{"compound": "rock-salt ScS", "space_group": "Fm-3m", "method": "GGA-PBE", "volume of the unit cell (Z = 4) [Å³]": 141.9}
{"compound": "Br", "space_group": "Immm", "method": "rev-vdW-DF2", "cell volume V [Å³]": 59.81, "number of atoms in the cell": 2, "volume per atom [Å³]": 29.91}